{"formula": "AlCoIrTi", "sg": "F-43m, cubic", "case": "Ru atom occupying an Ir lattice site, 1 of 8 replaced", "xc": "DFT (r2SCAN)", "density of states within about 0.4 eV of the Fermi level [states/eV per atom]": 0.284, "spin polarisation near the Fermi level [%]": 93.26, "net spin moment of the cell [μB]": 7, "largest spin moment on one atom [μB]": 1.250}
{"formula": "CuGeTe", "sg": "Pmn2_1, orthorhombic", "xc": "DFT (PBEsol)", "lowest optical phonon at the zone centre (negative if imaginary) [cm⁻¹]": 61.35, "electron-phonon coupling constant λ": 0.708, "electrons' mean free path at 300 K [nm]": 4.750}